Calculated properties

compound; symmetry; theory; m_spin(Ti) [μ_B]
spinel LiTi2O4; Fd-3m; LDA; 0.00